Calculated properties

- Ba₂MgF₆ [I4/mmm]: r2SCAN+rVV10 unit cell volume (Z = 2) 261.5 Å³